First-principles data

Zr₂TaGa₂ [P4/mbm, #127]
functional: r²SCAN
mean net atomic charge of Zr from Bader analysis: 1.35 e
mean net atomic charge of Ta from Bader analysis: 0.02 e
mean net atomic charge of Ga from Bader analysis: -1.36 e